Within r2SCAN, CuFe5N4 (P1) is found to have a total magnetic moment of 2.44 μB/formula unit.
LaCr3As3 (Pnma) was studied in r²SCAN+rVV10, where its total magnetic moment per formula unit equals 0.00 μ_B.
FeAlH6 (R-3) was studied in PBEsol+SOC (remark: another spin order may be lower), where its total magnetic moment equals 1.00 μB/formula unit.
KNa4F5 (R-3m) was studied in r²SCAN+U, where its magnetic moment equals 0.00 μB per formula unit.
La2CuTiO6 (P2_1/c) was studied in r²SCAN+U, where its magnetic moment per formula unit equals 0.00 μB.
CoWO3F2 (Cmcm) was studied in r2SCAN, where its magnetic moment equals 0.00 μB/formula unit.
Within r2SCAN, Pt2FeNi (Imm2) (remark: another spin order may be lower) is found to have a total magnetic moment per formula unit of 4.63 μB.
Within r2SCAN, TiRhIn5 (P4/mmm) is found to have a magnetic moment of 0.00 μB/formula unit.